bixbyite diindium trioxide was studied in G0W0 from r²SCAN, where its electron Fermi-surface complexity factor from one-shot GW equals 1, its smallest principal electron effective mass (G₀W₀) equals 0.21 mₑ, its me* (G0W0, heaviest direction) equals 0.21 mₑ, its assured G₀W₀ conduction-band complexity factor equals 1 and its assured m*_DOS,e (G₀W₀) equals 0.20 mₑ.